PBEsol+DMFT run on A15 trimolybdenum silicide (Mo3Si) (space group Pm3̄n, cubic) finished: electronic specific heat coefficient = 4.932 mJ/(mol K²)